DFT results

| formula | symmetry | theory | result |
|---|---|---|---|
| indium(III) selenide | Cmc21, orthorhombic | r2SCAN | volume of the conventional unit cell 567.2 Å³; number of formula units Z 4; volume per atom 28.36 Å³ |
| cobalt nickel silicide CoNi2Si6 | Immm, orthorhombic | MACE-MPA-0 (machine-learned potential) | volume of the conventional unit cell (Z = 2) 238.1 Å³; volume per atom 13.23 Å³ |
| Pd | Fm-3m | GFN1-xTB (tight binding) | unit-cell volume (4 atoms) 63.37 Å³ |
| TiSi4C5 | I-4 | WC | volume of the conventional unit cell (Z = 2) 217.9 Å³ |